## half-Heusler TiNiSb
r²SCAN+rVV10 results
volume of the conventional unit cell: 204.5 Å³
number of formula units Z: 4

## B5PAs3Sb (R3m)
r2SCAN results
volume of the conventional unit cell (hexagonal axes, Z = 3): 425.1 Å³

## TiWCo6 (Fm-3m)
PET-OMat-S (machine-learned potential) results
cell volume (Z = 4): 367.5 Å³

## Re3B (Cmcm)
PBE results
unit cell volume: 200.3 Å³
number of formula units Z: 4

## In2GaAlAs4 (P-42m)
PBE results
unit-cell volume: 211.7 Å³
number of formula units Z: 1

## fcc platinum
EAM (force field) results
volume of the unit cell (4 atoms): 60.24 Å³
volume per atom: 15.06 Å³

## Sc2PtAg (P4/mmm)
OFR2 results
volume of the unit cell (Z = 1): 73.56 Å³
volume per atom: 18.39 Å³

## LiZrRhPb (F-43m)
HSE06 results
volume of the unit cell: 273.7 Å³
number of atoms in the cell: 16

## Cu2MgSnTe4 (I-42m)
r²SCAN+rVV10 results
volume of the conventional unit cell: 473.0 Å³
number of atoms in the cell: 16

## MgPd2Ag3 (P6/mmm)
PBEsol results
unit cell volume (6 atoms): 108.8 Å³

## Pb3CdTe4 (R-3m)
GFN1-xTB (tight binding) results
conventional cell volume (hexagonal axes, Z = 3): 715.2 Å³

## Rh5Pb (Cmmm)
PBEsol results
volume of the conventional unit cell (12 atoms): 178.3 Å³

## Al2SeS (P6_3mc)
optB88-vdW results
unit cell volume (8 atoms): 189.7 Å³
volume per atom: 23.72 Å³

## KCdI3 (Cmcm)
vdW-DF3-opt2 results
cell volume V: 724.8 Å³
number of atoms in the cell: 20

## WMo9 (P4/mmm)
PET-OMAD-S (machine-learned potential) results
cell volume (10 atoms): 153.7 Å³

## YTh2O (P-3m1)
r2SCAN results
conventional cell volume (Z = 2): 212.2 Å³

## Si2BAs (I-42d)
r²SCAN+rVV10 results
volume of the conventional unit cell (16 atoms): 258.2 Å³

## K2OsO2Br2Cl2 (Fmmm)
r2SCAN results
unit cell volume: 916.0 Å³
number of atoms in the cell: 36

## RaGa2Cl8 (I-4)
optB86b-vdW results
conventional cell volume: 655.8 Å³
number of atoms in the cell: 22
volume per atom: 29.81 Å³

## AuCuAl2O4 (P-6m2)
PBE results
volume of the conventional unit cell (8 atoms): 86.99 Å³

## lithium nickelate (C2/m)
r2SCAN results
cell volume: 66.56 Å³
number of atoms in the cell: 8
volume per atom: 8.320 Å³

## TiSiC2 (P3m1)
SevenNet-0 (machine-learned potential) results
unit cell volume: 93.61 Å³
number of formula units Z: 2

## CsSrNpCl6 (P-31c)
r²SCAN+U results
volume of the conventional unit cell: 716.2 Å³
number of atoms in the cell: 18
volume per atom: 39.79 Å³

## CdZn2O3 (P3m1)
r2SCAN results
unit-cell volume: 78.85 Å³
number of formula units Z: 1

## In2O2Te (I4/mmm)
PBE results
volume of the conventional unit cell: 183.2 Å³
number of formula units Z: 2

## Ga7NP3Sb3 (R3m)
PBEsol results
unit cell volume (hexagonal axes): 934.4 Å³
number of formula units Z: 3

## aluminium telluride (Cc)
r2SCAN results
unit-cell volume (20 atoms): 651.4 Å³

## Ba2Ca2Cu2Ga2O6SeS (Pmma)
HSE06+D3 results
conventional cell volume: 458.2 Å³
number of atoms in the cell: 32
volume per atom: 14.32 Å³

## Ag3TlGa2Se6 (I-4)
PBEsol results
unit cell volume (Z = 4): 1230 Å³
volume per atom: 25.63 Å³

## Mg2ZnCdPt2O8 (Imm2)
SevenNet-l3i5 (machine-learned potential) results
unit-cell volume: 338.0 Å³
number of atoms in the cell: 28

## Ra2SrCa (F-43m)
PBEsol results
conventional cell volume: 871.0 Å³
number of formula units Z: 4
volume per atom: 54.44 Å³

## NbPt2 (I4/mmm)
optB86b-vdW results
unit cell volume (6 atoms): 97.44 Å³